## MgV2O2F8 (C2/m)
r²SCAN+rVV10 results
volume: 13.8 Å³/atom